[LDA] HgInPTe (No. 160), biaxial ε∥ = -1.5%, (101̄0) plane: density of states N(E) averaged over approximately EF ± 0.2 eV = 0.037 states/eV per atom, strain energy Es = 3.965 meV per atom, avg. in-plane stress (+ = tension) = -1.448 GPa